Computed values

r2SCAN gives UPtGa [#189] an energy above hull of 0.0 meV/atom, a cohesive energy of 5.51 eV/atom, a states at Fermi level of 0.60 per eV per atom, an unenhanced Sommerfeld coefficient of 4.23 mJ/(mol K²), a density of 13.97 g/cm³ and a formation energy with spin-orbit coupling of -0.860 eV/atom. In experiments on UPtGa (P-62m), the Sommerfeld coefficient is 72 mJ/(mol K²) (ZrNiAl type, low-temperature C/T, lowest T or extrapolated to 0 K).
r2SCAN gives La2PtGa7 [#115] an energy above hull of 53 meV/atom, a cohesive energy of 4.05 eV/atom, a states at Fermi level of 0.37 per eV per atom, an unenhanced Sommerfeld coefficient of 8.8 mJ/(mol K²), a density of 7.98 g/cm³ and a formation energy with spin-orbit coupling of -0.708 eV/atom.
r2SCAN gives Sc3Ni2Cu3 [#189] an energy above hull of 53 meV/atom, a cohesive energy of 4.43 eV/atom, a states at Fermi level of 0.68 per eV per atom, an unenhanced Sommerfeld coefficient of 12.88 mJ/(mol K²) and a density of 5.94 g/cm³.
r2SCAN gives LaTi2Fe9 [#166] an energy above hull of 70 meV/atom, a cohesive energy of 4.65 eV/atom, a states at Fermi level of 0.56 per eV per atom, an unenhanced Sommerfeld coefficient of 15.8 mJ/(mol K²) and a density of 7.11 g/cm³.
r2SCAN gives MgTi2CoIr2Ga2 [#115] an energy above hull of 57 meV/atom, a cohesive energy of 5.11 eV/atom, a states at Fermi level of 0.45 per eV per atom, an unenhanced Sommerfeld coefficient of 8.40 mJ/(mol K²), a density of 10.2 g/cm³ and a formation energy with spin-orbit coupling of -0.641 eV/atom.
r2SCAN gives ZrNi4Ge2 [#136] an energy above hull of 31 meV/atom, a cohesive energy of 5.05 eV/atom, a states at Fermi level of 0.74 per eV per atom, an unenhanced Sommerfeld coefficient of 12.18 mJ/(mol K²) and a density of 8.49 g/cm³.
r2SCAN gives Y2TiRh4Ge3 [#115] an energy above hull of 21 meV/atom, a cohesive energy of 5.58 eV/atom, a states at Fermi level of 0.50 per eV per atom, an unenhanced Sommerfeld coefficient of 11.9 mJ/(mol K²) and a density of 8.05 g/cm³.
r2SCAN predicts that Sc3RuRh2Al3 [#189] has an energy above hull of 86 meV/atom, a cohesive energy of 5.27 eV/atom, a states at Fermi level of 0.74 per eV per atom, an unenhanced Sommerfeld coefficient of 15.75 mJ/(mol K²) and a density of 5.77 g/cm³.
r2SCAN predicts that LaHfPd4Al2 [#187] has an energy above hull of 31 meV/atom, a cohesive energy of 5.07 eV/atom, a states at Fermi level of 0.68 per eV per atom, an unenhanced Sommerfeld coefficient of 12.88 mJ/(mol K²), a density of 8.83 g/cm³ and a formation energy with spin-orbit coupling of -0.839 eV/atom.
r2SCAN predicts that YScRhZn [#216] has an energy above hull of 105 meV/atom, a cohesive energy of 4.39 eV/atom, a states at Fermi level of 0.59 per eV per atom, an unenhanced Sommerfeld coefficient of 5.52 mJ/(mol K²) and a density of 6.49 g/cm³.
r2SCAN gives Sc2Co5ZnSi2 [P4/mbm] an energy above hull of 120 meV/atom, a cohesive energy of 4.62 eV/atom, a states at Fermi level of 0.33 per eV per atom, an unenhanced Sommerfeld coefficient of 7.9 mJ/(mol K²) and a density of 6.40 g/cm³.
r2SCAN gives Y2AlS [#63] an energy above hull of 2 meV/atom, a cohesive energy of 5.08 eV/atom, a states at Fermi level of 0.51 per eV per atom, an unenhanced Sommerfeld coefficient of 4.76 mJ/(mol K²) and a density of 4.26 g/cm³.
r2SCAN predicts that Zr4NiCu [#97] has an energy above hull of 15 meV/atom, a cohesive energy of 5.42 eV/atom, a states at Fermi level of 0.93 per eV per atom, an unenhanced Sommerfeld coefficient of 13.08 mJ/(mol K²) and a density of 7.23 g/cm³.
r2SCAN predicts that Ba3In9Sn2 [#71] has an energy above hull of 55 meV/atom, a cohesive energy of 2.91 eV/atom, a states at Fermi level of 0.42 per eV per atom, an unenhanced Sommerfeld coefficient of 13.7 mJ/(mol K²), a density of 6.57 g/cm³ and a formation energy with spin-orbit coupling of -0.472 eV/atom.
r2SCAN predicts that LaPd3Al2 [Cmcm] has an energy above hull of 10 meV/atom, a cohesive energy of 4.81 eV/atom, a states at Fermi level of 0.50 per eV per atom, an unenhanced Sommerfeld coefficient of 7.02 mJ/(mol K²) and a density of 7.51 g/cm³.
r2SCAN gives Zr2ZnGe2 [C2/m] an energy above hull of 40 meV/atom, a cohesive energy of 4.79 eV/atom, a states at Fermi level of 0.23 per eV per atom, an unenhanced Sommerfeld coefficient of 2.70 mJ/(mol K²) and a density of 7.34 g/cm³.
r2SCAN gives Ni5PdPt6 [#65] an energy above hull of 17 meV/atom, a cohesive energy of 5.23 eV/atom, a states at Fermi level of 0.89 per eV per atom, an unenhanced Sommerfeld coefficient of 25.2 mJ/(mol K²), a density of 16.11 g/cm³ and a formation energy with spin-orbit coupling of -0.102 eV/atom.
r2SCAN predicts that Fe6RhPt5 [#71] has an energy above hull of 16 meV/atom, a cohesive energy of 5.46 eV/atom, a states at Fermi level of 0.73 per eV per atom, an unenhanced Sommerfeld coefficient of 20.8 mJ/(mol K²), a density of 14.15 g/cm³ and a formation energy with spin-orbit coupling of -0.295 eV/atom.
r2SCAN gives Pd4ZnIn3 [P4/mmm] an energy above hull of 22 meV/atom, a cohesive energy of 3.69 eV/atom, a states at Fermi level of 0.33 per eV per atom, an unenhanced Sommerfeld coefficient of 6.24 mJ/(mol K²) and a density of 10.47 g/cm³.
r2SCAN gives Sr2Au3Sn [Imm2] an energy above hull of 85 meV/atom, a cohesive energy of 3.57 eV/atom, a states at Fermi level of 0.53 per eV per atom, an unenhanced Sommerfeld coefficient of 7.44 mJ/(mol K²), a density of 8.81 g/cm³ and a formation energy with spin-orbit coupling of -0.722 eV/atom.
r²SCAN+rVV10 gives GeTeSe [#11] an energy above hull of 76 meV/atom, a cohesive energy of 3.19 eV/atom, a states at Fermi level of 0.03 per eV per atom, an unenhanced Sommerfeld coefficient of 0.18 mJ/(mol K²), a density of 5.74 g/cm³ and a formation energy with spin-orbit coupling of -0.097 eV/atom. Experiment gives GeTeSe (α) a density of 5.6 g/cm³.
r2SCAN predicts that Ca2Pd3AuSb4 [#115] has an energy above hull of 67 meV/atom, a cohesive energy of 3.69 eV/atom, a states at Fermi level of 0.32 per eV per atom, an unenhanced Sommerfeld coefficient of 7.5 mJ/(mol K²), a density of 7.79 g/cm³ and a formation energy with spin-orbit coupling of -0.683 eV/atom.
r2SCAN predicts that Hf2Zr4C3Sb3 [#15] has an energy above hull of 58 meV/atom, a cohesive energy of 6.38 eV/atom, a states at Fermi level of 0.46 per eV per atom, an unenhanced Sommerfeld coefficient of 13.0 mJ/(mol K²), a density of 8.73 g/cm³ and a formation energy with spin-orbit coupling of -0.881 eV/atom.
r2SCAN predicts that Y2RuCu3Ga4 [P-4m2] has an energy above hull of 15 meV/atom, a cohesive energy of 4.25 eV/atom, a states at Fermi level of 0.38 per eV per atom, an unenhanced Sommerfeld coefficient of 8.9 mJ/(mol K²) and a density of 7.35 g/cm³.
r2SCAN predicts that Ni5Ru [#59] has an energy above hull of 60 meV/atom, a cohesive energy of 4.87 eV/atom, a states at Fermi level of 0.79 per eV per atom, an unenhanced Sommerfeld coefficient of 11.16 mJ/(mol K²) and a density of 9.71 g/cm³.
r2SCAN gives Pt8Ga2Sb [#12] an energy above hull of 85 meV/atom, a cohesive energy of 5.23 eV/atom, a states at Fermi level of 0.46 per eV per atom, an unenhanced Sommerfeld coefficient of 11.9 mJ/(mol K²), a density of 17.22 g/cm³ and a formation energy with spin-orbit coupling of -0.313 eV/atom.
r2SCAN gives CaRh2GeSi [#129] an energy above hull of 73 meV/atom, a cohesive energy of 5.19 eV/atom, a states at Fermi level of 0.40 per eV per atom, an unenhanced Sommerfeld coefficient of 4.70 mJ/(mol K²) and a density of 6.72 g/cm³.
r2SCAN predicts that Fe3CoB4 [#6] has an energy above hull of 30 meV/atom, a cohesive energy of 5.68 eV/atom, a states at Fermi level of 0.41 per eV per atom, an unenhanced Sommerfeld coefficient of 7.68 mJ/(mol K²) and a density of 7.03 g/cm³.
r²SCAN+rVV10 gives ordered La2Sn0.5Si0.5Te [#10] an energy above hull of 37 meV/atom, a cohesive energy of 5.16 eV/atom, a states at Fermi level of 0.13 per eV per atom, an unenhanced Sommerfeld coefficient of 1.24 mJ/(mol K²), a density of 5.89 g/cm³ and a formation energy with spin-orbit coupling of -1.381 eV/atom.
r²SCAN+rVV10 gives MoBi2S [#12] an energy above hull of 59 meV/atom, a cohesive energy of 3.86 eV/atom, a states at Fermi level of 0.26 per eV per atom, an unenhanced Sommerfeld coefficient of 2.44 mJ/(mol K²), a density of 8.91 g/cm³ and a formation energy with spin-orbit coupling of -0.299 eV/atom.
r2SCAN gives V3CrGa2N2 [P3m1] an energy above hull of 47 meV/atom, a cohesive energy of 4.85 eV/atom, a states at Fermi level of 0.52 per eV per atom, an unenhanced Sommerfeld coefficient of 9.84 mJ/(mol K²) and a density of 6.62 g/cm³.
r²SCAN+rVV10 predicts that In2TeSe [P4mm] has an energy above hull of 95 meV/atom, a cohesive energy of 3.08 eV/atom, a states at Fermi level of 0.38 per eV per atom, an unenhanced Sommerfeld coefficient of 3.56 mJ/(mol K²), a density of 6.58 g/cm³ and a formation energy with spin-orbit coupling of -0.447 eV/atom.